{"formula": "BaTiF6 (barium titanium fluoride)", "sg": "R-3m", "case": "holes", "xc": "r2SCAN with spin–orbit coupling", "thermopower S with 1e+18 carriers/cm³ at 600 K [μV/K]": 756, "thermopower S with 1e+19 carriers/cm³ at 600 K [μV/K]": 558, "thermopower S with 1e+20 carriers/cm³ at 600 K [μV/K]": 361, "thermopower S with 1e+21 carriers/cm³ at 600 K [μV/K]": 173}
{"formula": "Sr2CuRuO6 (strontium copper ruthenium oxide)", "sg": "Cm", "xc": "r2SCAN shifted to the HSE06 gap", "refractive index at 589 nm for light polarized along b": 1.96, "n at 589 nm along the indicatrix axis 6° from the crystallographic c axis": 2.42, "refractive index at 589 nm nearly parallel to a*": 3.54}
{"formula": "CrO8P2Sn", "sg": "P2_1/m", "case": "for T = 300 K", "xc": "r2SCAN+U", "phonon thermal conductivity in the a direction inside one 100 nm grain [W/mK]": 3.0, "lattice contribution to the thermal conductivity along b within one grain of size 100 nm [W/mK]": 3.3, "c-axis lattice thermal conductivity of a single 100 nm grain [W/mK]": 2.7}
{"formula": "Y4Co2Zn3 intermetallic", "sg": "P2/m", "xc": "r2SCAN meta-GGA", "EFG Vzz (Co) [×10²¹ V/m²]": 3.96, "asymmetry parameter η of the Co EFG tensor": 0.73, "unsigned quadrupole coupling constant (QCC) of Co [MHz]": 40.2, "highest ν_NQR(Co) [MHz]": 8.13}
{"formula": "Cr2HfVN4 (chromium hafnium vanadium nitride)", "sg": "R3m", "case": "(11-20) slab, thickness t = 6.0 Å", "xc": "r2SCAN meta-GGA", "remark": "doubtful", "surface ionization potential (IP) [eV]": 3.90}
{"formula": "Li2PbI4 (lithium lead iodide)", "sg": "C2/m", "xc": "r2SCAN+rVV10", "mean atoms-in-molecules (AIM) basin volume for Li [Å^3]": 4.3, "mean atoms-in-molecules (AIM) basin volume for Pb [Å^3]": 26.8, "mean atoms-in-molecules (AIM) basin volume for I [Å^3]": 51.6}
{"formula": "OSi3Ti3W2", "sg": "P6_3/mcm", "case": "(10-11) slab", "xc": "r2SCAN meta-GGA", "surface formation energy [J m-2]": 2.45}
{"formula": "Nb2Rh2In intermetallic", "sg": "I4/mmm", "xc": "MACE-MPA-0 (machine-learned potential)", "E_form [eV/atom]": -0.37}
{"formula": "CaNi2F6 (calcium nickel fluoride)", "sg": "P-31m", "xc": "r2SCAN+U", "rms vibrational amplitude of calcium in the c direction at 298 K [Å]": 0.080, "rms thermal displacement of Ca atoms normal to the c axis at 298 K [Å]": 0.090, "rms vibrational amplitude of nickel in the c direction at 298 K [Å]": 0.093, "rms thermal displacement of Ni atoms normal to the c axis at 298 K [Å]": 0.079, "rms vibrational amplitude of fluorine in the c direction at 298 K [Å]": 0.115, "rms thermal displacement of F atoms normal to the c axis at 298 K [Å]": 0.105}
{"formula": "Ga5N3Se3", "sg": "Pmm2", "xc": "HSE06 hybrid DFT", "remark": "doubtful: it includes the strain energy of another functional's geometry", "E_form [eV/atom]": -0.43}
{"formula": "orthorhombic Ca2Si", "sg": "Pnma", "case": "interstitial Si", "xc": "r2SCAN with HSE06 band edges", "number of unpaired electrons (q = +2)": 0.00, "number of unpaired electrons (q = +1)": 1, "number of unpaired electrons (q = 0)": 0.00}
{"formula": "K2YNb6Cl18 (potassium yttrium niobium chloride)", "sg": "R-3", "xc": "r2SCAN shifted to the HSE06 gap", "refractive index in the long-wavelength limit": 2.48, "electronic dielectric constant": 6.15, "birefringence Δn at long wavelengths": 0.097, "birefringence at 589 nm": 2.921, "optical absorption edge at 1 μm⁻¹ (direct transitions only) [eV]": 0.91}
{"formula": "Sr3Ga3N5", "sg": "P-1", "xc": "HSE06 hybrid DFT", "theoretical smallest direct band-gap energy Eg,dir [eV]": 2.56}
{"formula": "NbSi", "sg": "Immm", "xc": "r2SCAN meta-GGA", "theoretical energy gap [eV]": 0.00}
{"formula": "SnGeTe2", "sg": "Pm", "case": "(010) surface, ending in half a plane of SnTe over GeTe, from the bulk band edges", "xc": "r2SCAN+rVV10", "surface electron affinity (EA) [eV]": 4.01}
{"formula": "C3N2Ti8", "sg": "C2/m", "xc": "r2SCAN+DMFT at 600 K with a fixed double counting", "relative DMFT spectral weight of the magnetic ions at the poorer gap edge (taken as 0 for no gap or a gap set by a wide band) [%]": 0.00}
{"formula": "Y3BiO6 (yttrium bismuth oxide)", "sg": "R-3", "xc": "HSE06 hybrid DFT", "magnetic moment [μB/atom]": 0.00}
{"formula": "AgF4H2", "sg": "Fddd", "xc": "HSE06 hybrid DFT", "largest magnitude of the magnetisation integrated over one Ag-centred atomic sphere [μ_B]": 0.64}
{"formula": "Cu2PS4", "sg": "I-42m", "xc": "r2SCAN meta-GGA", "site-projected magnetic moment of Cu [μ_B]": 0.20, "site-projected magnetic moment of S [μ_B]": 0.06}
{"formula": "Br3Cs2F2IRu", "sg": "Fmm2", "xc": "r2SCAN meta-GGA", "remark": "doubtful: the cell and its end members may not have kept one structure", "formation energy referenced to the I4/mmm phases of Cs2RuF2Br4 and Cs2RuF2I4 [meV per atom]": 4.635}
{"formula": "Ca2Zn3Ga intermetallic", "sg": "Fmmm", "xc": "r2SCAN meta-GGA", "mean atoms-in-molecules (AIM) basin volume for Ca [Å^3]": 14.4, "mean atoms-in-molecules (AIM) basin volume for Zn [Å^3]": 24.0, "mean atoms-in-molecules (AIM) basin volume for Ga [Å^3]": 27.4}
{"formula": "BaCu2Ga", "sg": "R-3m", "case": "(0001) surface, ending in half a plane of Ba over Cu", "xc": "r2SCAN meta-GGA", "average surface stress (fxx + fyy)/2 (positive in tension) [N/m]": 0.4}
{"formula": "AsAuTe", "sg": "C2/m", "xc": "MS0", "density of states within about 0.2 eV of the Fermi energy [states/eV per atom]": 0.290}
{"formula": "Hg2SeTe4Zn3", "sg": "R3m", "case": "(11-20) slab, thickness t = 8.7 Å", "xc": "Stillinger-Weber (force field)", "surface formation energy [J m-2]": 0.60}